We ran r²SCAN+U on V5O9 in P1 and found that its elastic constant C45 is -0.3 GPa, its elastic constant C46 is 12.7 GPa and its elastic constant C56 is 14.9 GPa.
We ran r²SCAN on MnPd₃Au in C2/c and found that its elastic constant C11 is 248 GPa, its elastic constant C12 is 126 GPa, its elastic constant C13 is 108 GPa, its elastic constant C22 is 242 GPa, its elastic constant C23 is 113 GPa and its elastic constant C33 is 257 GPa.
We ran r²SCAN on EuNi₅As₃ in Cmcm and found that its elastic constant C44 is 39.6 GPa, its elastic constant C55 is 70.4 GPa and its elastic constant C66 is 47.3 GPa.
When W3Cr in Fm-3m is calculated with r²SCAN, the elastic constant C11 is 535 GPa, the elastic constant C12 is 175 GPa and the elastic constant C44 is 132 GPa.